Calculated properties

B₂O₃ (C2, no. 5) | DFT-PBE | cell volume: 1140 Å³ | number of formula units Z: 8
Zn₂SnSiP₄ (I-4, no. 82) | SCAN+rVV10 | cell volume: 326.8 Å³ | number of formula units Z: 2
Bi₂S₂Te (C2/m, no. 12) | vdW-DF2 | cell volume (Z = 2): 325.2 Å³ | volume per atom: 32.52 Å³
SrYb(CN₂)Cl₂ (Cm, no. 8) | DFT-r2SCAN | cell volume: 274.1 Å³ | number of formula units Z: 2 | volume per atom: 19.58 Å³
In₂Ga₂P₂SbAs (P2, no. 3) | DFT (LDA) | cell volume: 198.1 Å³ | number of formula units Z: 1
Sc₃Cu₄Si₂ (P-62m, no. 189) | MACE-MPA-0 (machine-learned potential) | cell volume (9 atoms): 140.5 Å³
BiSeI (Pnma) | PBEsol+D3 | cell volume: 372.3 Å³ | number of formula units Z: 4
Hf3Te2SeH3I3 (Cm) | HSE06+D3 | cell volume: 524.8 Å³ | number of formula units Z: 2
ordered KRhSe₀.₅S₁.₅ (Cm, no. 8) | DFT-r2SCAN | cell volume: 334.8 Å³ | number of atoms in the cell: 16
CaAl₂Si₂ (P6₃/mmc, no. 194) | PET-OMAD-S (machine-learned potential) | cell volume (10 atoms): 206.3 Å³
Ga5Al3Se7S (P3m1) | rev-vdW-DF2 | cell volume: 392.9 Å³ | number of atoms in the cell: 16 | volume per atom: 24.56 Å³
LaBiO₄ (C2/c, no. 15) | DFT-r2SCAN | cell volume (Z = 4): 349.0 Å³
Co₄Cu₅ (I4/mmm, no. 139) | DFT-PBEsol | cell volume: 196.3 Å³ | number of formula units Z: 2 | volume per atom: 10.90 Å³
Cu₃HgMnSbO₆ (C2, no. 5) | r2SCAN+U | cell volume: 329.5 Å³ | number of atoms in the cell: 24
Pb₃STe₂ (P-3m1, no. 164) | PBE+U | cell volume (6 atoms): 193.6 Å³ | volume per atom: 32.26 Å³
CsReO4 (Pnma) | DFT-r2SCAN | cell volume: 493.7 Å³ | number of formula units Z: 4 | volume per atom: 20.57 Å³
FeBiI (Pmn21) | SevenNet-l3i5 (machine-learned potential) | cell volume (Z = 2): 142.9 Å³
CrHfF₆ (Fm-3m, no. 225) | SevenNet-l3i5 (machine-learned potential) | cell volume (32 atoms): 563.2 Å³ | volume per atom: 17.60 Å³
InGa₂PBi₂ (I-4m2, no. 119) | DFT-PBEsol | cell volume: 351.1 Å³ | number of formula units Z: 2 | volume per atom: 29.26 Å³
MgZrN₂ (I4₁/amd, no. 141) | DFT-r2SCAN | cell volume (Z = 4): 183.0 Å³
ordered In₀.₈Ga₀.₂As₀.₈P₀.₂ (R3m, no. 160) | GFN1-xTB (tight binding) | cell volume (hexagonal axes, 30 atoms): 798.1 Å³
Mo₆NiZn₃N₂ (R32, no. 155) | DFT-r2SCAN | cell volume (hexagonal axes, Z = 6): 915.1 Å³
Ba3Lu2Y2O9 (R3) | DFT-r2SCAN | cell volume (hexagonal axes, Z = 3): 797.8 Å³ | volume per atom: 16.62 Å³
Ga₂AsSb (Pmn2₁, no. 31) | SCAN | cell volume: 204.8 Å³ | number of formula units Z: 2